Compound, Space group, System, Functional, Remark, Result
RbNbOI₄, No. 5, -, HSE06, -, "calculated smallest direct band-gap energy E_g,dir 1.62 eV; calculated band gap including spin-orbit coupling 1.44 eV; calculated E_g^dir (with SOC) 1.44 eV"
TiV₃W₂, No. 164, -, r²SCAN, -, density of states at the Fermi level 0.52 per eV per atom
Nb₄FeCo, No. 97, -, r²SCAN, -, bulk modulus B 181 GPa
In₃Al₃PAs₅, No. 156, -, MACE-MPA-0 (machine-learned potential), -, formation enthalpy -0.3 eV per atom
LaHfPt, No. 129, -, r²SCAN, -, bulk modulus B 96 GPa
Ru₂NiAl₃ (1 0 1), No. 123, 8.4 Å thick layer, SG4, -, work function Φ 3.9 eV
RbTlPbBr₆, No. 149, -, r2SCAN+rVV10, -, Tl–Br nearest-neighbor distance 2.77 angstrom; Pb–Br nearest-neighbor distance 3.02 angstrom; Rb–Br nearest-neighbor distance 3.38 angstrom
KAsO₃, No. 71, -, r²SCAN, -, formation enthalpy -1.5 eV per atom
CuSiO3, Pmma, "u: 9.4, double counting: following, bands: pbesol, kelvin: 600", PBEsol+DMFT at 600 K with U = 9.4 eV, -, magnetic-ion contribution to the states at the poorer edge of the DMFT gap (0 if there is no gap or a wide band sets it) 49 %
V₅RuSi₂, No. 115, -, HSE06, -, density of states within about 0.4 eV of the Fermi energy 0.373 states/eV per atom
SrCo₄B₄, No. 86, -, r²SCAN, "metallic, and in good metals electrons carry most of the heat", K/μ 1.72; longitudinal elastic wave velocity (v_l) 7.40 km/s; transverse speed of sound 4.24 km/s; average speed of sound 4.71 km/s; Debye temperature 640 K; theoretical minimum κ_L 1.8 W/m·K
P4/nmm NaMgAs(001) on P21/m HfS3(001), -, -, r2SCAN+rVV10, -, W_sep 0.492 J m⁻²; shortest distance across the interface 2.76 angstrom; potential step due to the interface dipole -2.68 eV